* V2NiRh (I4/mmm, no. 139): r2SCAN meta-GGA cell volume (Z = 2) 100.0 Å³
* ordered Ga0.5Al0.5Sb (R3m, no. 160): DFT (PBEsol) cell volume (hexagonal axes) 346.1 Å³, number of atoms in the cell 12, volume per atom 28.84 Å³